{"formula": "MnRh3Sc2", "sg": "No. 65", "xc": "PBEsol", "magnetic moment [μB/formula unit]": 4.40}
{"formula": "CaCdGe2N4", "sg": "No. 82", "xc": "r²SCAN", "magnetic moment [μB/formula unit]": 0.00}